Simulation summary

r2SCAN with independent particles and HSE06's gap, at long wavelengths predicts that BaNd$_{2}$S$_{4}$ (I$\bar{4}$2d) has a long-wave birefringence by independent particles of 0.023 and a long-wave refractive index by independent particles of 2.57.